Computed values

DFT (r2SCAN) run on chalcopyrite CaGeN2 finished: net moment = 0.00 μB/formula unit
BLYP run on EuZnGeS4 (Fddd) (remark: in its own antiferromagnetic order) finished: net magnetic moment per f.u. = 0.00 μB
OFR2 run on Cu2Sb-type manganese aluminum germanide finished: net magnetic moment per f.u. = 2.13 μB
DFT (r2SCAN) run on YRh4B4 (P42/nmc) finished: net magnetic moment = 0.00 μB/formula unit
DFT (r2SCAN) run on Ag3InCl2F6 (C2/m) finished: total magnetic moment = 0.00 μB per formula unit
hybrid DFT (HSE06) run on Ag2Co2TeO6 (C2/m) (remark: another spin order may be lower) finished: net magnetic moment = 6.00 μB per formula unit
optB88-vdW run on SrRuO3 (Imma) finished: net magnetic moment per f.u. = 1.59 μB
hybrid DFT (HSE06) run on FeS (P321) finished: total magnetic moment per formula unit = 0.00 μB
DFT (r2SCAN) run on Ca3Y5Al4 (P4/mmm) finished: magnetic moment = 0.00 μB/formula unit
DFT (r2SCAN) run on Sc4RhSb (P21/m) finished: magnetic moment = 1.84 μB/formula unit
r2SCAN+U run on Cu3MgFe2O8 (C2/m) finished: total spin moment per formula unit = 5.00 μB
hybrid DFT (HSE06) run on FePd2Cu (Fmmm) (remark: another spin order may be lower) finished: net moment = 4.17 μB/formula unit
DFT (r2SCAN) run on SrMgHgP2 (P21/m) finished: total spin moment = 0.00 μB per formula unit
DFT (r2SCAN) run on CsVO2F2 (Amm2) finished: total magnetic moment per formula unit = 0.00 μB
DFT (r2SCAN) run on CaLaH5 (R3m) finished: magnetic moment = 0.00 μB per formula unit
vdW-DF-cx run on Sm(OH)S·2H2O (Cm) (remark: 4f moments left out) finished: magnetic moment per formula unit = 0.00 μB
DFT (r2SCAN) run on NbMnC2 (R-3m) (remark: the magnetic order is undecided) finished: total magnetic moment per formula unit = 2.25 μB
r2SCAN+U run on AcNiTcO6 (P312) finished: total spin moment = 2.00 μB/formula unit
DFT (r2SCAN) run on V3CuZn (P4/nmm) finished: magnetic moment = 0.00 μB/formula unit
vdW-DF2 run on RuIr2Co (I4/mmm) (remark: doubtful: the cells may be in different spin or electronic states, so their differences needn't come from the stated change) finished: total magnetic moment = 0.00 μB per formula unit
PBE+U run on NaNiAlF6 (P321) (remark: another spin order may be lower) finished: total magnetic moment = 2.00 μB/formula unit
hybrid DFT (HSE06) run on Ba3FeBi2O9 (P-3m1) (remark: other calculations of this phase find no net moment) finished: total spin moment = 4.61 μB/formula unit
DFT (r2SCAN) run on TaFeIr2 (I-4m2) (remark: not the ground state; doubtful) finished: net moment per formula unit = 3.22 μB
r2SCAN+SOC run on CrFeF6 (R-3) (remark: not the ground state) finished: total magnetic moment per formula unit = 8.00 μB